First-principles data

- Pd3Cu (P6_3/mmc): PET-MAD-S 1.6 (machine-learned potential) conventional cell volume (8 atoms) 113.5 Å³
- YCu2Ga2 (P4/nmm): r2SCAN meta-GGA unit cell volume (Z = 2) 167.8 Å³
- CuAuCdSnTe4 (I-4): DFT (PBEsol) conventional cell volume 493.8 Å³, number of formula units Z 2
- PuFeH4 (Cmcm): r2SCAN meta-GGA unit-cell volume (Z = 4) 212.9 Å³, volume per atom 8.870 Å³
- La3SbSe3 (C2): HSEsol cell volume V 761.3 Å³, number of atoms in the cell 28
- Zn4Te3S (P-43m): r2SCAN+rVV10 volume of the conventional unit cell 206.1 Å³, number of atoms in the cell 8
- WMoS2Se2 (Pm): SevenNet-l3i5+D3(BJ) (machine-learned potential) unit cell volume 109.5 Å³, number of formula units Z 1, volume per atom 18.25 Å³
- Ti2MoPt (Fm-3m): LAK unit cell volume 254.1 Å³, number of atoms in the cell 16, volume per atom 15.88 Å³
- Pb2FeMoO6 (I4/m): r2SCAN meta-GGA conventional cell volume (20 atoms) 250.9 Å³
- C4H11NO2Te (Pmn21): PET-OMAD-S+D3(BJ) (machine-learned potential) (remark: doubtful: it relaxed to a cell whose proportions differ from the given one's by over 8%) unit cell volume (Z = 2) 353.0 Å³
- In5P2As2Sb (Imm2): GFN1-xTB (tight binding) unit-cell volume 569.0 Å³, number of atoms in the cell 20
- La3RhTe2 (I4/mmm): HSE06 hybrid DFT unit cell volume 383.8 Å³, number of formula units Z 2, volume per atom 31.98 Å³